Calculated properties

Crystal  Space group  Theory  Conventional cell volume [Å³]  Number of formula units Z  Volume per atom [Å³]
IrCuIn4  P4/mmm  DFT-PBEsol  124.8  1  20.80